DFT results

Crystal, Symmetry, Theory, Result
PbVNO2, P4/mmm, CHGNet 0.3.0 (machine-learned potential), cell volume V (5 atoms) 59.84 Å³; volume per atom 11.97 Å³
Ba2ZnCl6, P21/c, r²SCAN+rVV10, cell volume V (Z = 2) 485.8 Å³
Ca7Sn16NbO32, Cm, r²SCANh, cell volume V 1695 Å³; number of formula units Z 2
antifluorite dirubidium telluride, -, r²SCAN+rVV10, cell volume V (12 atoms) 608.8 Å³; volume per atom 50.73 Å³
Tb2Pt2Pb, P4/mbm, DFT-r2SCAN, cell volume V (Z = 2) 225.1 Å³
FeNb2Te6, C2/m, rVV10, cell volume V (Z = 2) 502.4 Å³
Zr2InTe4, P2/m, DFT-r2SCAN, cell volume V 238.7 Å³; number of atoms in the cell 7
L21 YPd2In, -, DFT-r2SCAN, cell volume V (16 atoms) 307.7 Å³
Ti3B2Si, P6_3/mmc, DFT-PBEsol, cell volume V (Z = 2) 153.4 Å³
Y2Ir12Si7, P-6, DFT-r2SCAN, cell volume V (Z = 1) 313.5 Å³; volume per atom 14.93 Å³
In5Ga2P3As4, R3m, DFT-PBEsol, "cell volume V (hexagonal axes, 42 atoms) 1068 Å³"
MoIr7, Fm-3m, rSCAN, cell volume V 460.8 Å³; number of atoms in the cell 32